{"compound": "In2TeS", "space_group": "R-3m", "method": "DFT-PBE", "unit-cell volume (hexagonal axes) [Å³]": 320.1, "number of formula units Z": 3}
{"compound": "Li4Ag4Se3S", "space_group": "Cm", "method": "vdW-DF-C09", "volume of the conventional unit cell (24 atoms) [Å³]": 465.3}
{"compound": "Ta5CoRu5Pt", "space_group": "Imm2", "method": "PET-MAD-S 1.6 (machine-learned potential)", "conventional cell volume (Z = 2) [Å³]": 366.4}
{"compound": "TiTa5Al2", "space_group": "P-4m2", "method": "SevenNet-l3i5 (machine-learned potential)", "conventional cell volume (8 atoms) [Å³]": 139.2, "volume per atom [Å³]": 17.40}
{"compound": "YbGeTe2", "space_group": "Fd-3m", "method": "r2SCAN+rVV10", "unit cell volume [Å³]": 1850, "number of formula units Z": 16}
{"compound": "WRu3Si2", "space_group": "P4/mmm", "method": "DFT (r2SCAN)", "unit cell volume [Å³]": 78.48, "number of formula units Z": 1, "volume per atom [Å³]": 13.08}
{"compound": "Fe3PdP", "space_group": "Pm-3m", "method": "rVV10", "conventional cell volume (5 atoms) [Å³]": 74.50}
{"compound": "Na5InO4", "space_group": "C2/m", "method": "hybrid DFT (HSE06)", "cell volume [Å³]": 309.7, "number of atoms in the cell": 20}
{"compound": "NiAlCrO4", "space_group": "P4122", "method": "r2SCAN+U", "volume of the unit cell (Z = 4) [Å³]": 272.4}
{"compound": "Fe2Ni3", "space_group": "Immm", "method": "EAM (force field)", "volume of the conventional unit cell (Z = 2) [Å³]": 112.1}
{"compound": "CsZn2PS", "space_group": "I4mm", "method": "r2SCAN+rVV10", "unit-cell volume [Å³]": 235.0, "number of atoms in the cell": 10, "volume per atom [Å³]": 23.50}
{"compound": "Hf2ZrGeO8", "space_group": "P-42m", "method": "DFT-PBEsol", "volume of the unit cell [Å³]": 126.6, "number of formula units Z": 1, "volume per atom [Å³]": 10.55}